crystal  symmetry  system  theory  orientationally averaged κph at T = 300 K from the BTE with MLIP force constants [W/m·K]  κph at 300 K along the most thermally conductive direction, from the BTE using a machine learning potential (MLP) [W/m·K]  lowest directional lattice thermal conductivity at 300 K from the Boltzmann transport equation with a machine-learning interatomic potential [W/m·K]  lattice thermal conductivity anisotropy ratio κ_max/κ_min at 300 K (BTE, machine-learned potential)  MLIP-BTE average κ_lat at 300 K with no isotope scattering [W/m·K]  avg. phonon linewidth/frequency (300 K, BTE, ML potential) [%]
tetragonal AgCu2TaTe4  P-42m, no. 111  temperature: 300  Boltzmann equation in PET-MAD, on a structure that the potential relaxed and DFT didn't  3.17  3.49  2.53  1.38  3.19  1.87